Computed values

We ran r²SCAN on LaRh3Ge2 in P6/mmm (remark: metallic, and in good metals electrons carry most of the heat) and found that its bulk over shear modulus is 1.87, its longitudinal sound speed is 5.46 km/s, its transverse sound speed is 3.05 km/s, its mean sound speed is 3.40 km/s, its Debye temperature is 390 K and its minimum lattice thermal conductivity is 0.96 W/(m K).